First-principles data

## Ca3Al2 in C2/c
r2SCAN meta-GGA results
shear modulus: 18.9 GPa
Young's modulus: 47.8 GPa
Poisson ratio: 0.27
density: 1.99 g/cm³
hydrostatic bulk modulus: 33.7 GPa
universal anisotropy index: 1.5
measured: Ca3Al2 (amorphous): density = 1.96 g/cm³ (metallic glass)

## Tl$_{3}$MnHf$_{2}$Se$_{6}$ in #12
r2SCAN+rVV10 results
sizes of spin moments (with spin-orbit coupling, Mn): 4.34 μB
net spin moment (with spin-orbit coupling): 4.87 μB per formula unit

## monoclinic holmium oxide
r2SCAN meta-GGA results
remark: 4f levels left out
energy above hull: 31 meV/atom
density: 9.36 g/cm³
measured: Ho2O3 (Ia-3): density = 8.41 g/cm³

## Hf$_{4}$C$_{2}$AsS in #187
r2SCAN meta-GGA results
states at Fermi level with spin-orbit coupling: 0.31 per eV per atom

## CsCdPO4 in P21
r2SCAN meta-GGA results
strongest infrared line: 976 cm-1
strongest infrared line's intensity: 606 km/mol
total infrared intensity: 3795 km/mol
highest polar longitudinal frequency: 1091 cm-1

## Ir5Sn7 in I4mm, (211) surface, ending in half a plane of Sn over Sn and IrSn and, on the other side, ending in half a plane of Sn over IrSn2
r2SCAN meta-GGA results
mean surface energy: 1.18 J/m²
mean tensile surface stress averaged over directions: 1.6 N/m

## CsHoZnSe3 in Cmcm
r2SCAN+rVV10 results
mean Bader charge (Cs): 0.81 e
mean Bader charge (Ho): 1.90 e
mean Bader charge (Zn): 0.73 e
mean Bader charge (Se): -1.15 e

## K$_{2}$NaAlAs$_{2}$ in #72, at 300 K
r2SCAN+rVV10 results
median speed (heat carriers along the worst direction): 1.4 km/s
median lifetime (heat carriers along the worst direction): 9.3 ps

## rock-salt indium phosphide, +1% biaxial strain in the (110) plane
GFN1-xTB (tight binding) results
lowest optical phonon at the zone centre (negative if imaginary): 215.5 cm⁻¹

## Bi5SiS4 in I4/m
PET-OMAD-S (machine-learned potential) results
volume: 25.1 Å³ per atom

## ScMnCu4Zn2 in P4/mmm
r2SCAN+SOC results
orbital moments (spins along c, Cu): 0.002 μB
orbital moments (spins along a, Cu): 0.002 μB

## K$_{6}$Ti$_{2}$OS$_{6}$ in #14
HSE06 hybrid DFT results
calculated least direct gap: 3.65 eV
calculated band gap with spin-orbit coupling: 3.65 eV

## Ba$_{5}$Ga$_{2}$Ge in #140
r2SCAN meta-GGA results
plasma frequency: 1.76 eV
rms Fermi velocity: 3.15 ×10⁵ m/s
resistivity times mean free path: 54.1 ×10⁻¹⁶ Ω m²
lowest plasma frequency: 1.11 eV
highest plasma frequency: 2.01 eV
resistivity times mean free path along best axis: 42.5 ×10⁻¹⁶ Ω m²

## Cu3VSe3S in R3m
HSE06 hybrid DFT results
calculated least direct gap: 2.09 eV
calculated band gap with spin-orbit coupling: 1.70 eV

## ScZr3 in Pmm2
DFT (PBEsol) results
remark: doubtful: the average over energy may be far from the value at the Fermi level itself, and can even change the other way
density of states within about 0.2 eV of the Fermi level: 0.945 states/eV per atom
mean Fermi velocity: 2.533 10⁵ m/s

## GdCoSi in #129, (103) surface, Gd$_{0.5}$Si$_{0.5}$ (out of GdCoSi) termination above 0.5 Co (out of GdCoSi), GdCo$_{0.5}$Si (out of GdCoSi), Gd$_{0.5}$CoSi$_{0.5}$ (out of GdCoSi) and GdCoSi
r2SCAN meta-GGA results
moment within spheres of topmost atoms (Gd): 7.04 μB

## Ag$_{2}$CdSnSeS$_{3}$ in #8
r2SCAN+rVV10 results
field gradient Vzz (Se): 27.6 ×10²¹ V/m²
field gradient's asymmetry (Se): 0.53

## K2TlVO4 in Pmmn
r2SCAN meta-GGA results
nearest neighbours (V–O): 1.70 Å
nearest neighbours (Tl–O): 2.41 Å
nearest neighbours (K–O): 2.70 Å

## Ti3GeN2 in P63/mmc
r2SCAN meta-GGA results
mean surface energy of the equilibrium shape: 1.83 J/m²
share of the equilibrium shape on its main form of face: 37 %
flatness of the equilibrium shape: 1
elongation of the equilibrium shape: 1.47
sphericity of the equilibrium shape: 0.93
formation energy of a 5 nm particle: -1.335 eV per atom

## Mg2Rh4Zn2B in I4/mmm
r2SCAN meta-GGA results
mean interband ε2 from 800 to 2500 nm: 39

## BaMg$_{5}$As$_{4}$ in #164, Se$_\text{As}$ defect, site 2d at 1/3 2/3 0.85
HSE06 hybrid DFT results
transition level above valence band (+1/0): 1.37 eV
transition level below conduction band (+1/0): 0.02 eV

## CaPtLi$_{2}$ in #123
MACE-MPA-0 (machine-learned potential) results
lowest optical phonon at the zone centre (negative if imaginary): -57.51 cm⁻¹

## alpha-stannous fluoride, (10$\bar{1}$) surface, F termination above F
r2SCAN meta-GGA results
surface energy: 0.19 J/m²

## CaNiAs2 in I-4m2
r2SCAN meta-GGA results
states at the Fermi level: 0.50 per eV per atom